Computed values

According to r²SCAN, AmCl2 (P21/c) has a cell volume V of 340.3 Å³ and a number of formula units Z of 4.
According to r²SCAN, LaCoC2 (Amm2) has a cell volume V of 108.9 Å³ and a number of atoms in the cell of 8.
According to PET-MAD-S 1.6 (machine-learned potential), BiSbV2O8 (I-4) has a cell volume V of 296.0 Å³, a number of formula units Z of 2 and a volume per atom of 12.33 Å³.
According to PBEsol, CdZn2Al2O6 (R3m) has a cell volume V (hexagonal axes, 33 atoms) of 367.0 Å³.
According to PET-OMat-S (machine-learned potential), LaFe5 (P6/mmm) has a cell volume V (6 atoms) of 92.63 Å³.
According to LDA+SOC, TaPdS2 (P-6m2) has a cell volume V (Z = 1) of 67.34 Å³.
According to HSE06, MgLa2N2 (Fmmm) has a cell volume V (20 atoms) of 388.0 Å³.
At the r2SCAN+U level, CoMnGaO4 (P4122) shows a cell volume V of 288.1 Å³, a number of atoms in the cell of 28 and a volume per atom of 10.29 Å³.
At the HSE06 level, Pt7Ag (Fm-3m) shows a cell volume V of 489.3 Å³ and a number of atoms in the cell of 32.
According to PBEsol, GeSc2Te4 (I-4m2) has a cell volume V of 391.5 Å³ and a number of atoms in the cell of 14.
At the PBEsol level, LuInV2O8 (I-4) shows a cell volume V (24 atoms) of 265.2 Å³.
According to r²SCAN, SbB4N5 (I-4) has a cell volume V (20 atoms) of 154.3 Å³.
According to r²SCAN, hcp elemental terbium (P63/mmc) has a cell volume V of 65.80 Å³ and a number of atoms in the cell of 2.
According to HSE06, Ti3Cu2Zn (P4/mmm) (remark: doubtful) has a cell volume V (6 atoms) of 90.28 Å³.
According to r2SCAN+D3(BJ), SbTe2 (C2/m) has a cell volume V (24 atoms) of 817.1 Å³ and a volume per atom of 34.05 Å³.
According to HSE06, K2RhS2 (Immm) has a cell volume V of 244.4 Å³ and a number of atoms in the cell of 10.
According to MACE-MPA-0 (machine-learned potential), elemental silicon has a cell volume V of 163.4 Å³, a number of atoms in the cell of 8 and a volume per atom of 20.43 Å³.
At the PET-MAD-S 1.6 (machine-learned potential) level, SrHfH6 (C2/m) shows a cell volume V of 144.0 Å³, a number of atoms in the cell of 16 and a volume per atom of 9.002 Å³.
At the r²SCAN level, LaNi2Al (Pmma) shows a cell volume V of 143.4 Å³ and a number of formula units Z of 2.
According to r²SCAN, Fe3Au5 (Cmmm) has a cell volume V (16 atoms) of 253.4 Å³.
According to PBEsol, D022 hafnium trialuminide has a cell volume V (Z = 2) of 135.3 Å³.
According to HSE06, Ti4In3 (P6/mmm) has a cell volume V (Z = 1) of 132.1 Å³ and a volume per atom of 18.87 Å³.
At the AM05+U level, LiMgBN2 (I-4m2) shows a cell volume V of 127.5 Å³ and a number of formula units Z of 2.
At the HSEsol level, KCu2S3 (Cmcm) shows a cell volume V (24 atoms) of 489.8 Å³.
At the r²SCAN level, SmPdSn (Pnma) shows a cell volume V (Z = 4) of 274.4 Å³.
According to MS1, tungsten monophosphide (P63/mmc) has a cell volume V (Z = 2) of 70.56 Å³ and a volume per atom of 17.64 Å³.
At the MACE-MPA-0+D3(BJ) (machine-learned potential) level, ZrPtS4 (P-3m1) shows a cell volume V (6 atoms) of 119.5 Å³ and a volume per atom of 19.92 Å³.
According to PET-OMat-S (machine-learned potential), HfRuGa5 (P4/mmm) has a cell volume V of 120.3 Å³ and a number of formula units Z of 1.
According to vdW-DF2, carbon dioxide (Pbcn) has a cell volume V of 165.9 Å³ and a number of atoms in the cell of 12.
According to r²SCAN, CoNi14In7 (Amm2) has a cell volume V (Z = 2) of 610.3 Å³.
At the r²SCAN level, Sc10Ga3Sb3 (P-62m) shows a cell volume V of 350.4 Å³ and a number of formula units Z of 1.
At the PET-MAD-S 1.6 (machine-learned potential) level, Mg3Zn3SeTe5 (P3m1) shows a cell volume V (Z = 1) of 359.8 Å³ and a volume per atom of 29.98 Å³.